According to rVV10, bismuth telluroiodide [No. 156] has a unit cell volume of 117.3 Å³ and a number of formula units Z of 1. According to r2SCAN+rVV10, InSe$_4$TeTl [No. 82] has a cell volume V of 405.0 Å³ and a number of formula units Z of 2. According to r2SCAN+rVV10, Ag$_2$CeK$_2$S$_4$ [No. 12] has a volume of the conventional unit cell (Z = 2) of 432.2 Å³ and a volume per atom of 24.01 Å³. According to PET-OMat-S (machine-learned potential), Mo$_2$Pb$_3$Sb [No. 42] has a unit cell volume of 544.6 Å³ and a number of atoms in the cell of 24. According to r2SCAN+U, CuFNaO$_4$S [No. 15] has a conventional cell volume of 370.9 Å³ and a number of formula units Z of 4. At the OFR2 level, Cu$_4$Ge [No. 87] shows a volume of the unit cell (Z = 2) of 119.8 Å³ and a volume per atom of 11.98 Å³. According to r2SCAN meta-GGA, B1 zinc oxide has a volume of the conventional unit cell of 78.32 Å³, a number of atoms in the cell of 8 and a volume per atom of 9.790 Å³. At the r2SCAN meta-GGA level, RbGdO2 [R-3m] shows a cell volume (hexagonal axes) of 212.5 Å³, a number of formula units Z of 3 and a volume per atom of 17.71 Å³. According to r2SCAN+U, Cl$_6$Tl$_2$U [No. 14] has a unit cell volume of 597.8 Å³, a number of formula units Z of 2 and a volume per atom of 33.21 Å³. According to PBE+D3(BJ), SSeSn [No. 156] has a unit cell volume (6 atoms) of 144.6 Å³ and a volume per atom of 24.10 Å³. According to r2SCAN+rVV10, Br$_9$Hf$_2$Rb [No. 13] has a unit cell volume (24 atoms) of 776.2 Å³. At the r2SCAN+D3(BJ) level, InBi3SSeTe4 [Cm] shows a unit cell volume (20 atoms) of 631.1 Å³. According to DFT (PBEsol), BS$_3$Sc [No. 119] has a unit cell volume (10 atoms) of 169.4 Å³. According to BEEF-vdW, Sn3VS7Te [P3m1] (remark: doubtful: it relaxed to a cell whose proportions differ from the given one's by over 8%) has a volume of the unit cell (Z = 1) of 304.1 Å³. According to r2SCAN+U, LaAuRuO4 [Pmc21] has a volume of the conventional unit cell of 205.2 Å³ and a number of atoms in the cell of 14. At the rVV10 level, TaVP2 [Imm2] shows a cell volume V (Z = 2) of 120.1 Å³.